First-principles data

compound; space group; system; theory; remark; unpaired-electron count n_unp at a net charge of +1; unpaired-electron count n_unp at a net charge of 0
AlF3; P4/nmm; interstitial Li; r2SCAN with HSE06 band edges; further charges may be stable; 0.00; 1